Simulation summary

Ba2GaBiP (P21/m) was studied in r2SCAN+rVV10, where its DOS at the Fermi level (SOC included) equals 0.43 per eV per atom. Zr4Pd3Pt (Pm) was studied in r²SCAN, where its DOS at the Fermi level (SOC included) equals 0.69 per eV per atom. BaMg4Au (Pmma) was studied in r²SCAN, where its DOS at the Fermi level (SOC included) equals 0.63 per eV per atom. WRuAl (Cmcm) was studied in r²SCAN, where its DOS at the Fermi level (SOC included) equals 0.37 per eV per atom and its cohesive energy including spin-orbit coupling equals 6.19 eV atom⁻¹. Ca2AuGa12 (P4/mmm) was studied in r²SCAN, where its DOS at the Fermi level (SOC included) equals 0.18 per eV per atom. Ca2Au5Ga3 (P-4m2) was studied in r²SCAN, where its DOS at the Fermi level (SOC included) equals 0.33 per eV per atom. Within r²SCAN, La5Al5Sn (P-6m2) is found to have a DOS at the Fermi level (SOC included) of 0.74 per eV per atom. Y3Pt5Si (Imma) was studied in r²SCAN, where its DOS at the Fermi level (SOC included) equals 0.45 per eV per atom and its cohesive energy including spin-orbit coupling equals 6.00 eV atom⁻¹. Within r2SCAN+rVV10, MnSeAt (Pmmn) is found to have a DOS at the Fermi level (SOC included) of 0.58 per eV per atom. Within r²SCAN, Ta2BAs (P63/mmc) is found to have a DOS at the Fermi level (SOC included) of 0.20 per eV per atom. Cu6AuAl (P-6m2) was studied in r²SCAN, where its DOS at the Fermi level (SOC included) equals 0.26 per eV per atom. Co3SnGe2 (P6/mmm) was studied in r²SCAN, where its DOS at the Fermi level (SOC included) equals 0.32 per eV per atom.